[r²SCAN+U] Mg5 O6 V1 (C2/m, no. 12), at 600 K: frequency at 50% cumulative lattice thermal conductivity for 100 nm grains = 188 1/cm, frequency at 90% cumulative lattice thermal conductivity for 100 nm grains = 355 1/cm
[r²SCAN+U+rVV10] nickel(II) tetrachloroaluminate (C2/c, no. 15), at 300 K: frequency at 50% cumulative lattice thermal conductivity for 100 nm grains = 38 1/cm, frequency at 90% cumulative lattice thermal conductivity for 100 nm grains = 150 1/cm